Calculated properties

1T-TiS2 (space group P-3m1) | HSE06+SOC | ni(300 K) 3.8e+14 cm⁻³ | ni(600 K) 3.4e+17 cm⁻³ | ni(900 K) 4.9e+18 cm⁻³
CdZn4Se2Te3 (space group R3m) | Stillinger-Weber (force field) | lowest Γ-point phonon frequency excluding acoustic modes (imaginary reported as negative) 33.09 cm⁻¹
Mg4CuZn, (100) film, about 13 Å thick, with In for the outermost Mg | hybrid DFT (HSE06) | density of electronic states g(E) within roughly 0.2 eV on either side of the Fermi level 0.315 states/eV per atom
Cs₂Ag₂GeS₄ (space group No. 70) | r²SCAN+rVV10 | energy above the convex hull 0.0 meV per atom | cohesive energy 3.52 eV per atom | volumetric mass density 4.42 g/cm3
Y₃CoGaS₇ (space group No. 173), magnetic moments reversed on every other (0001) plane | hybrid DFT (HSE06) | magnetic moment per atom 0.08 Bohr magnetons per atom
VIrCoGa (space group No. 216), Au(Co) center, 1-in-8 replacement | AM05 | density of electronic states g(E) within roughly 0.4 eV on either side of the Fermi level 0.773 states/eV per atom | spin polarization near EF 35.72 % | total spin magnetic moment of the cell 15.55 μ_B | maximum spin magnetic moment on a single atom 1.387 μ_B
CaZrV₂O₈ (space group No. 119) | r²SCAN+SOC | SOC-corrected r2SCAN band gap 2.89 eV
Sc₄MgIr₅ (space group No. 123) | DFT (r2SCAN) | electronic density of states at the Fermi level N(EF) 0.22 per eV per atom
Ru3Al2Si (space group Cmmm) | DFT (r2SCAN) | bulk modulus B0 242 GPa
AgC₃N₄H₂ (space group No. 33) | DFT (r2SCAN) | total (electronic + ionic) dielectric constant 5.1
glassy LaAlO (atomic ratio La:Al:O = 20:20:60), Ti(La) center | hybrid DFT (HSE06) (remark: this method missed its lab check; a learned potential made the glass) | site-to-site standard deviation of the vertical transition level (+1 → 0) relative to the valence band maximum 0.14 eV | site-to-site standard deviation of the vertical transition level (0 → +1) relative to the valence band maximum 0.16 eV | site-to-site standard deviation of the vertical transition level (-1 → 0) relative to the valence band maximum 0.13 eV
Y₂Cu₅Zn₅ (space group No. 47) | DFT (r2SCAN) | average net Bader charge per Y atom 1.69 e | average net Bader charge per Cu atom -0.46 e | average net Bader charge per Zn atom -0.21 e